Computed values

Ba3In2As3P (Cm) by DFT (r2SCAN) → energy of mixing from Ba3In2As4 and Ba3In2P4 in the C2/m structure 12.38 meV/atom